Computed values

| formula | space group | system | theory | softest optical mode frequency at q = 0 (negative if unstable) [cm⁻¹] |
|---|---|---|---|---|
| BaCaBi | P4/nmm | - | r2SCAN meta-GGA | 36.66 |
| HgSbP | Cm | -0.8% uniaxial strain along [010] | rVV10 | 25.70 |
| lanthanum oxide bromide | P4/nmm | at 1 GPa | HSE06 hybrid DFT | 90.23 |
| In4GaP4As | I-4m2 | - | DFT-LDA | 46.31 |